Within PBE+D3, CaGa2P2 (space group P63/mmc) is found to have a unit cell volume (Z = 2) of 212.1 Å³.

RhBO3 (space group P6_322, #182) was studied in r2SCAN, where its unit cell volume equals 91.50 Å³, its number of formula units Z equals 2 and its volume per atom equals 9.150 Å³.